- Mg$_{14.29}$Al$_{28.57}$O$_{57.14}$ glass, holes trapped by the film itself: DFT-HSE06 (remark: this method missed its lab check; a learned potential made the glass; only 2 of 6 sites gave a value) spread (1σ) across sites of the vertical defect level above E$_v$ for charge +2 to +1 0.01 eV
- tetragonal Co1 La1 Ta1 [P4/nmm, #129]: DFT-r2SCAN volume-normalized absorption cross section of a small nanosphere in water (400–700 nm) 10 μm²/μm³, volume-normalized absorption cross section of a small nanosphere in water (700–1350 nm) 5.1 μm²/μm³
- monoclinic Au1 Cu5 Ge2 Mg8 [C2/m, #12], external pressure of 8 GPa: DFT-r2SCAN density of states within about 0.4 eV of the Fermi energy 0.253 states/eV per atom
- monoclinic K1 O6 Ti2 Y1 [C2/c, #15]: DFT-r2SCAN potassium electric field gradient (V$_{zz}$) 1.73 ×10²¹ V/m², η$_Q$(K) 0.70, size of the K NMR quadrupolar coupling C$_Q$ 2.52 MHz, highest NQR transition frequency for K 1.36 MHz, yttrium electric field gradient (V$_{zz}$) 0.84 ×10²¹ V/m², η$_Q$(Y) 0.45